Q: What does r²SCAN give for beryllium scandium sulfide (BeSc2S4) in Fd-3m?
A: The volume of the unit cell (56 atoms) is 1063 Å³.

Task: estimate the LDA result for zirconium molybdenum sulfide (ZrMo2S8) in P-3m1.
Answer: unit cell volume 256.5 Å³ and number of atoms in the cell 11

Task: estimate the r²SCAN result for intermetallic La2Mg12Pt7 in P-6.
Answer: cell volume (Z = 1) 415.8 Å³

Task: estimate the r²SCAN+U result for palladium titanium oxide (PdTiO2) in Pmma.
Answer: unit cell volume 992.0 Å³ and number of atoms in the cell 80

Q: What does SG4 give for AsP2Sc4Te in Cmmm?
A: The cell volume V is 320.1 Å³ and the number of atoms in the cell is 16.

Task: estimate the MACE-MPA-0 (machine-learned potential) result for strontium tin selenide (SrSnSe3) in Pnma.
Answer: cell volume 559.5 Å³, number of atoms in the cell 20 and volume per atom 27.98 Å³

Q: What does r²SCAN give for intermetallic VWPd4 in P4/mmm?
A: The unit cell volume is 87.79 Å³ and the number of atoms in the cell is 6.

Q: What does r²SCAN give for intermetallic Ti6VIr5 in Cmmm?
A: The unit-cell volume is 353.8 Å³ and the number of formula units Z is 2.

Task: estimate the PBE result for rock-salt NTi.
Answer: volume of the unit cell (8 atoms) 76.61 Å³ and volume per atom 9.576 Å³

Q: What does PET-OMat-S (machine-learned potential) give for intermetallic La3Cu7Pd2 in R-3m?
A: The cell volume (hexagonal axes) is 637.4 Å³, the number of formula units Z is 3 and the volume per atom is 17.71 Å³.

Q: What does MACE-MPA-0+D3(BJ) (machine-learned potential) give for AlAsInSb in Pmm2?
A: The unit-cell volume (4 atoms) is 113.6 Å³.

Task: estimate the PET-MAD-S 1.6+D3(BJ) (machine-learned potential) result for cadmium sulfide (CdS) in P3_221 (remark: doubtful).
Answer: unit cell volume 119.1 Å³ and number of formula units Z 3

Q: What does MACE-MPA-0 (machine-learned potential) give for Sc3CoGa3Sn2 in P-62m?
A: The unit cell volume (Z = 1) is 174.1 Å³.

Task: estimate the PBEsol result for barium palladium copper antimonide (Ba2PdCuSb2) in P-6m2.
Answer: cell volume (6 atoms) 171.7 Å³

Task: estimate the SOGGA result for HfZr3 in Pmm2.
Answer: unit cell volume 88.62 Å³ and number of atoms in the cell 4

Q: What does MACE-MPA-0 (machine-learned potential) give for Ag2ZnSiS2Se2 in Fmm2?
A: The cell volume is 746.3 Å³ and the number of formula units Z is 4.